Simulation summary

crystal, symmetry, case, theory, result
C8Hf3Si5, "P3m1, trigonal", -, PET-OMAD-S (machine-learned potential), frequency of the lowest Γ-point optical mode (negative values denote imaginary frequencies) 20.86 cm⁻¹
intermetallic VCrRu2, "Fm-3m, cubic", "double counting: fixed, bands: r2scan, kelvin: 600", "r²SCAN+DMFT at 600 K with a fixed double counting, paramagnetic", gap in the paramagnetic DMFT spectral function 0.0 eV; long-lived local magnetic moment (DMFT) 2.23 Bohr magnetons; instantaneous local moment (DFT+DMFT) 2.86 Bohr magnetons
intermetallic Ti2NbMo5, "I4/mmm, tetragonal", -, r2SCAN meta-GGA, C11 332 GPa; C12 151 GPa; C13 158 GPa; C33 332 GPa; C44 29.5 GPa; C66 33.0 GPa
InP/MgSe0.9375Te0.0625 on InP(110), -, -, HSE06 with spin–orbit coupling, valence band discontinuity ΔEv (positive if higher in the first layer) 1.06 eV; calculated band gap of the first layer 1.38 eV; calculated band gap of the second layer 3.20 eV